InGa$_{6}$P$_{5}$As$_{2}$ in No. 160; DFT-r2SCAN; cell volume (hexagonal axes): 911.1 Å³; number of formula units Z: 3
CaZn$_{3}$Al$_{2}$ in No. 191; DFT-r2SCAN; cell volume V (Z = 3): 325.3 Å³
NbW$_{2}$MoC$_{4}$ in No. 35; r2SCAN+SOC; volume of the unit cell (Z = 2): 170.6 Å³; volume per atom: 10.66 Å³
LiCuCl$_{2}$ in No. 31; PET-OMAD-S (machine-learned potential); cell volume V (Z = 2): 153.4 Å³; volume per atom: 19.18 Å³
HfTaB$_{4}$ in No. 47; DFT-r2SCAN; volume of the conventional unit cell: 56.78 Å³; number of formula units Z: 1
KBiWMoO$_{8}$ in No. 5; r2SCAN+rVV10; unit cell volume (24 atoms): 341.8 Å³
CsRu2AsP in Cmcm; DFT-HSE06; volume of the unit cell (Z = 4): 476.0 Å³
BeZn5Te6 in P3m1; DFT-r2SCAN; cell volume V (Z = 1): 331.4 Å³